{"formula": "Ni3Ag", "sg": "I4/mmm", "xc": "DFT (PBEsol)", "unit cell volume (Z = 4) [Å³]": 190.9}
{"formula": "tetragonal SnPbS2", "sg": "P4/mmm", "xc": "revPBE", "unit-cell volume [Å³]": 107.5, "number of atoms in the cell": 4}
{"formula": "L10 NiFe", "sg": "P4/mmm", "xc": "HSE06 hybrid DFT", "remark": "doubtful: it relaxed to a cell whose proportions differ from the given one's by over 8%", "volume of the conventional unit cell [Å³]": 23.80, "number of formula units Z": 1}
{"formula": "CoNiRuAl", "sg": "I-4m2", "xc": "DFT (PBEsol)", "conventional cell volume (8 atoms) [Å³]": 95.45, "volume per atom [Å³]": 11.93}
{"formula": "monoclinic PtNi3Ge2Si2", "sg": "Pm", "xc": "AM05", "cell volume V (Z = 1) [Å³]": 106.1}
{"formula": "tetragonal CuInGeS4", "sg": "I-4", "xc": "HSE06 hybrid DFT", "conventional cell volume (Z = 2) [Å³]": 318.7, "volume per atom [Å³]": 22.77}
{"formula": "triclinic In4AlBP4As2", "sg": "P1", "xc": "HSE06 hybrid DFT", "cell volume [Å³]": 270.9, "number of formula units Z": 1}
{"formula": "cubic CdSe", "sg": "F-43m", "xc": "BLYP", "volume of the conventional unit cell [Å³]": 247.2, "number of formula units Z": 4}
{"formula": "triclinic CdHg5S2Se4", "sg": "P1", "xc": "r2SCAN meta-GGA", "cell volume (12 atoms) [Å³]": 338.5, "volume per atom [Å³]": 28.21}
{"formula": "orthorhombic CaPrSi3", "sg": "Cmcm", "xc": "r2SCAN meta-GGA", "cell volume V (20 atoms) [Å³]": 444.4}
{"formula": "monoclinic Fe2Pt2PdNi3", "sg": "C2/m", "xc": "DFT (PBEsol)", "unit cell volume [Å³]": 201.2, "number of formula units Z": 2, "volume per atom [Å³]": 12.58}
{"formula": "rhombohedral PtPd2Au", "sg": "R-3m", "xc": "DFT (PBEsol)", "unit cell volume (hexagonal axes, Z = 3) [Å³]": 182.8}
{"formula": "orthorhombic AlYGaSn", "sg": "Pmmm", "xc": "MACE-MPA-0 (machine-learned potential)", "conventional cell volume [Å³]": 87.34, "number of formula units Z": 1, "volume per atom [Å³]": 21.83}
{"formula": "trigonal AgScS2", "sg": "P-3m1", "xc": "r2SCAN+rVV10", "volume of the unit cell [Å³]": 229.2, "number of atoms in the cell": 12}
{"formula": "orthorhombic Na2SeO4", "sg": "Fddd", "xc": "DFT (PBE)", "unit cell volume [Å³]": 818.9, "number of formula units Z": 8}
{"formula": "tetragonal Mn6GaGe", "sg": "P4/mmm", "xc": "r2SCAN+rVV10", "unit-cell volume (8 atoms) [Å³]": 104.9}
{"formula": "beta-Co", "xc": "CHGNet 0.3.0 (machine-learned potential)", "volume of the unit cell (4 atoms) [Å³]": 43.07}
{"formula": "tetragonal LiHf2ZrN4", "sg": "P4/mmm", "xc": "r2SCAN meta-GGA", "unit cell volume [Å³]": 89.36, "number of formula units Z": 1}
{"formula": "monoclinic Li2Ba2Mg2Al2GeSiN8", "sg": "C2", "xc": "r2SCAN meta-GGA", "unit cell volume [Å³]": 906.5, "number of atoms in the cell": 72}
{"formula": "monoclinic AlB5Sb5As", "sg": "Pm", "xc": "DFT (PBEsol)", "unit cell volume (Z = 1) [Å³]": 224.6}
{"formula": "monoclinic Ag2GeTeS2", "sg": "Cc", "xc": "r2SCAN meta-GGA", "unit cell volume [Å³]": 600.2, "number of atoms in the cell": 24}
{"formula": "monoclinic Hg6S3Se2Te", "sg": "Cm", "xc": "DFT (PBEsol)", "volume of the conventional unit cell (Z = 2) [Å³]": 673.0, "volume per atom [Å³]": 28.04}
{"formula": "monoclinic Cu2TaAl", "sg": "Cm", "xc": "r2SCAN meta-GGA", "unit cell volume (Z = 16) [Å³]": 883.8, "volume per atom [Å³]": 13.81}
{"formula": "hexagonal GdAl3BC2", "sg": "P63mc", "xc": "PBE+U", "unit cell volume [Å³]": 189.6, "number of formula units Z": 2}